Simulation summary

With DFT (r2SCAN), we obtain for BaAs2O6 [No. 193] a phonon contribution to the entropy (T = 50 K) of 11.7 J/(mol K), a phonon contribution to the entropy (T = 100 K) of 39.6 J/(mol K), a phonon contribution to the entropy (T = 200 K) of 100.8 J/(mol K), a phonon contribution to the entropy (T = 298 K) of 156.6 J/(mol K), a phonon contribution to the entropy (T = 600 K) of 285.3 J/(mol K) and a phonon contribution to the entropy (T = 1000 K) of 392.4 J/(mol K).
With DFT (r2SCAN), we obtain for Sr5Co2N4 [P4/ncc] a phonon contribution to the entropy (T = 50 K) of 32 J/(mol K), a phonon contribution to the entropy (T = 100 K) of 108 J/(mol K), a phonon contribution to the entropy (T = 200 K) of 236 J/(mol K), a phonon contribution to the entropy (T = 298 K) of 327 J/(mol K), a phonon contribution to the entropy (T = 600 K) of 505 J/(mol K) and a phonon contribution to the entropy (T = 1000 K) of 641 J/(mol K).
Calculations on BaMnSi2S6 [No. 15] with DFT (r2SCAN) yield a phonon contribution to the entropy (T = 50 K) of 32 J/(mol K), a phonon contribution to the entropy (T = 100 K) of 94 J/(mol K), a phonon contribution to the entropy (T = 200 K) of 204 J/(mol K), a phonon contribution to the entropy (T = 298 K) of 286 J/(mol K), a phonon contribution to the entropy (T = 600 K) of 447 J/(mol K) and a phonon contribution to the entropy (T = 1000 K) of 572 J/(mol K).
With r2SCAN+rVV10, we obtain for chalcopyrite cadmium tin arsenide (CdSnAs2) [No. 122] a phonon contribution to the entropy (T = 50 K) of 27.6 J/(mol K), a phonon contribution to the entropy (T = 100 K) of 64.8 J/(mol K), a phonon contribution to the entropy (T = 200 K) of 120.8 J/(mol K), a phonon contribution to the entropy (T = 298 K) of 158.0 J/(mol K), a phonon contribution to the entropy (T = 600 K) of 226.0 J/(mol K) and a phonon contribution to the entropy (T = 1000 K) of 276.4 J/(mol K). Experimentally, it has a standard entropy of 173.3 J/(mol K).